{"formula": "La3SnO", "sg": "Imm2, orthorhombic", "case": "Mössbauer hyperfine parameters of 119Sn", "xc": "r²SCAN+rVV10", "isomer shift against CaSnO3 or SnO2 (Sn) [mm/s]": 1.89, "quadrupole splitting (Sn) [mm/s]": 0.63, "field gradient Vzz (Sn) [×10²¹ V/m²]": -7.57, "field gradient's asymmetry (Sn)": 0.19}
{"formula": "LaCo2SnN", "sg": "Cmcm, orthorhombic", "case": "Mössbauer hyperfine parameters of 119Sn", "xc": "r²SCAN", "isomer shift against CaSnO3 or SnO2 (Sn) [mm/s]": 1.64, "quadrupole splitting (Sn) [mm/s]": 0.48, "field gradient Vzz (Sn) [×10²¹ V/m²]": -5.12, "field gradient's asymmetry (Sn)": 0.89}